Calculated properties

PtHgSe<sub>2</sub> (C2/m) by PET-MAD-S 1.6 (machine-learned potential) (remark: doubtful: it relaxed to a cell whose proportions differ from the given one's by over 8%) → unit cell volume (8 atoms) 191.8 Å³, volume per atom 23.97 Å³
Dy<sub>6</sub>CrSi<sub>2</sub>S<sub>14</sub> (P1) by r²SCAN → volume of the unit cell 473.6 Å³, number of atoms in the cell 23, volume per atom 20.59 Å³